Computed values

Task: estimate the vdW-DF-cx result for rhombohedral GeAs2S2Te2 (No. 160) (remark: doubtful: it includes the strain energy of another functional's geometry).
Answer: ΔE_f -0.15 eV atom⁻¹

When unstrained BeO (P63mc) is measured, the static permittivity is 6.7 (at 1 GHz).
Task: estimate the DFT (PBE) result for cubic beryllia (No. 216) (+1.6% (111) biaxial strain).
Answer: low-frequency dielectric constant 7.6

Q: What does r2SCAN meta-GGA give for cubic Li2Sb (No. 216)?
A: The magnetization M is 0.00 Bohr magnetons per atom.

Q: What does r2SCAN meta-GGA give for rhombohedral ThHfN2 (No. 166)?
A: The volume per atom is 14.1 Å³/atom.